Simulation summary

BeTe(110) deposited on InS(010) by r2SCAN+rVV10 with HSE06 band edges → valence offset (film less substrate) 0.61 eV, conduction offset (film less substrate) 1.11 eV